compound & symmetry & theory & result \\
\hline
C$_{14}$H$_{10}$ClNO$_{2}$ & Cc, No. 9 & r2SCAN+rVV10 & nearest-neighbour H–N distance 1.02 angstrom; nearest-neighbour C–H distance 1.08 angstrom; nearest-neighbour C–O distance 1.22 angstrom; d$_{NN}$(C–C) 1.38 angstrom; nearest-neighbour C–N distance 1.39 angstrom; nearest-neighbour C–Cl distance 1.74 angstrom \\
C10H21ClCuN3Si & P-1 & r2SCAN+rVV10 & formation energy relative to the convex hull 157 meV per atom; cohesive energy 4.28 eV per atom; calculated density 1.59 g/cc \\